DFT results

LaRuCN in Pmmm by r²SCAN+rVV10 => unit-cell volume 57.44 Å³, number of atoms in the cell 4
Tl2PdClBr3 in Amm2 by SCAN+rVV10 => unit-cell volume (Z = 2) 452.1 Å³, volume per atom 32.30 Å³